DFT results

compound & method & remark & Allen–Feldman (AF) thermal conductivity at T = 300 K [W/m·K] & thermal diffusivity α at 300 K [mm²/s] \\
\hline
non-crystalline SiTiOx (Si:Ti = 92:8) & r²SCAN+rVV10 & a learned potential made the glass; this method failed its lab check; its conductivities tend to be low & 0.917 & 0.558 \\
C–H glass (91 at.% C and 9 at.% H, ρ = 2.639 g/cm³) & r²SCAN+rVV10 & a learned potential made the glass; this method failed its lab check; its conductivities tend to be low & 1.88 & 0.974 \\
amorphous Ge31Sb11S58 & r²SCAN+rVV10 & a learned potential made the glass; this method failed its lab check; its conductivities tend to be low & 0.212 & 0.147 \\
La0.64Sr0.36O1.32 glass & r²SCAN+rVV10 & a learned potential made the glass; this method failed its lab check; its conductivities tend to be low & 0.683 & 0.350 \\